Simulation summary

Within r²SCAN+SOC, Ba$_{4}$RhAsI$_{2}$ [P2/m, no. 10] is found to have a r2SCAN gap with the coupling of 1.12 eV.